DFT results

crystal  space group  case  theory  remark  top optical phonon [cm-1]
CaHgI₂  #166  +4.5% biaxial strain in the (11-20) plane  DFT (PBEsol)  without LO-TO splitting  209
Rb₂KCrI₆  #164  -  SevenNet-l3i5 (machine-learned potential)  without LO-TO splitting  209
InB4P4Sb  I-4  -  DFT (r2SCAN)  without LO-TO splitting  701
In₂GaAlTe₄  #5  -  r²SCAN+rVV10  without LO-TO splitting  316
Mn₆O  #162  -  DFT (PBEsol)  without LO-TO splitting  575
Au6Sn5  C2/c  -  PET-OMat-S (machine-learned potential)  without LO-TO splitting  146
In7Sn2  P-31m  +1.6% biaxial strain in the (11-20) plane  DFT (r2SCAN)  without LO-TO splitting  91
Na₂MnP₅O₁₅  #11  -  r²SCAN+U  without LO-TO splitting  1306
Ti5Fe  Cmmm  -  DFT (PBEsol)  without LO-TO splitting  271
InGa₄P₂As₃  #160  -  DFT (PBEsol)  without LO-TO splitting  366
Ba2H2O2ClBr  P3m1  -  DFT (r2SCAN)  without LO-TO splitting  3766
Zr₆WPt  #139  -2.4% uniaxial strain along [110], other dimensions held  hybrid DFT (HSE06)  without LO-TO splitting  213
CoP2O6  C2/c  -  r²SCAN+U  without LO-TO splitting  1331
V₃S₂  #139  at 1.5 GPa  rVV10  without LO-TO splitting  395
YMg2Ni9  R-3m  -  DFT (r2SCAN)  without LO-TO splitting  337
In₃GaP₂As₂  #38  -  DFT (r2SCAN)  without LO-TO splitting  328